When Mo₂RhCo (Pmmn) is calculated with GGA-PBEsol, the volume of the conventional unit cell is 107.3 Å³ and the number of formula units Z is 2.

We ran MACE-MPA-0 (machine-learned potential) on Fe₅Si₂Ge (I4/mmm) and found that its volume of the unit cell is 177.1 Å³ and its number of atoms in the cell is 16.

We ran r²SCAN on KCu₂PSe₄ (I222) and found that its cell volume V is 407.3 Å³ and its number of atoms in the cell is 16.

We ran rMS-RPBEl on ScPtPdCu (Pmmm) and found that its volume of the unit cell is 60.20 Å³ and its number of atoms in the cell is 4.

When EuWF6 (C2/m) is calculated with r2SCAN+U, the volume of the unit cell (Z = 2) is 322.9 Å³.

We ran GGA-PBEsol on TaNb₃W₈ (Cm) and found that its unit cell volume (24 atoms) is 389.1 Å³.

We ran r2SCAN+rVV10 on Au₄OF₂ (I-42d) and found that its volume of the unit cell (Z = 4) is 463.7 Å³ and its volume per atom is 16.56 Å³.

We ran r²SCAN on Sr₂N₂Cl (C2/c) and found that its volume of the unit cell is 398.4 Å³ and its number of atoms in the cell is 20.